Computed values

formula, space group, method, result
intermetallic Ti6SnBi, "Amm2, orthorhombic", r2SCAN, conventional cell volume 297.0 Å³; number of formula units Z 2; volume per atom 18.56 Å³
InB3P4, "P-4m2, tetragonal", MACE-MPA-0 (machine-learned potential), conventional cell volume (Z = 1) 115.2 Å³